Simulation summary

formula, symmetry, theory, remark, relative energy E_rel (reference: I4mm ordering) [meV per atom]
HfZrTi2As2, Cmcm, vdW-DF-cx, doubtful: it includes the strain energy of another functional's geometry, 0.116